Crystal, Symmetry, Functional, Remark, Result
GaBaLiN2, "C2/m, #12", r²SCAN, -, unit cell volume 286.0 Å³; number of formula units Z 4
AlWTaTi, "P4mm, #99", HSE, -, unit cell volume 65.48 Å³; number of atoms in the cell 4
Nb2Ni2CdO9, "Cmc21, #36", PBE+U, -, unit cell volume 707.8 Å³; number of formula units Z 4; volume per atom 12.64 Å³
C10H9NO, "P21, #4", r²SCAN+rVV10, -, unit cell volume (42 atoms) 385.1 Å³
MnP-type PtSi, -, GGA-PBEsol, -, unit cell volume (8 atoms) 119.1 Å³
Al3MnY, "Pm-3m, #221", WC, -, unit cell volume (Z = 1) 91.98 Å³
ZrY3O, "Pm-3m, #221", r²SCAN, -, unit cell volume 113.7 Å³; number of atoms in the cell 5
FeClF2, C2221, r²SCAN+U, -, unit cell volume (16 atoms) 235.0 Å³
Na2ThF6, P-62m, r²SCAN, -, unit cell volume (9 atoms) 117.1 Å³; volume per atom 13.01 Å³
SnNbSr2O6, "P4/mmm, #123", DFT-LDA, -, unit cell volume 129.6 Å³; number of formula units Z 1; volume per atom 12.96 Å³
Mn5Al8, I-43m, r²SCAN, -, unit cell volume (52 atoms) 738.4 Å³
TaInSr2O6, "C2/m, #12", PET-OMAD-S (machine-learned potential), -, unit cell volume (Z = 2) 266.6 Å³
Sc2S, "P63/mmc, #194", r²SCAN, -, unit cell volume (6 atoms) 125.9 Å³
SnBa4SiO8, "Pm, #6", HSE, -, unit cell volume 262.9 Å³; number of atoms in the cell 14; volume per atom 18.78 Å³
Be2RaP2, "I4/mmm, #139", GGA-PBEsol, -, unit cell volume 181.8 Å³; number of atoms in the cell 10; volume per atom 18.18 Å³
MnAl3, P42/mnm, GGA-PBEsol, -, unit cell volume 254.0 Å³; number of formula units Z 4; volume per atom 15.87 Å³
Ge2SiC, "R-3m, #166", r²SCAN+rVV10, -, unit cell volume (hexagonal axes) 428.0 Å³; number of formula units Z 6
TaInSe2, "P-6m2, #187", r²SCAN, -, unit cell volume 92.40 Å³; number of formula units Z 1; volume per atom 23.10 Å³
AgKGeF6, "F-43m, #216", PBE+D3(BJ), -, unit cell volume 624.8 Å³; number of formula units Z 4
BaSr4Au2O8, I4/mmm, r²SCAN, -, unit cell volume 468.3 Å³; number of formula units Z 2; volume per atom 15.61 Å³
Ce4Sb3, "I-43d, #220", r²SCAN+rVV10, -, unit cell volume (28 atoms) 878.9 Å³
Ag3Sb, Pmm2, PET-MAD-S 1.6 (machine-learned potential), -, unit cell volume 79.22 Å³; number of atoms in the cell 4
AlCuPt2, "I4/mmm, #139", DFT-LDA, -, unit cell volume (8 atoms) 107.1 Å³; volume per atom 13.39 Å³
FeCrNa6Si2C2O14, "Pm, #6", r²SCAN, not the ground state, unit cell volume (26 atoms) 298.2 Å³; volume per atom 11.47 Å³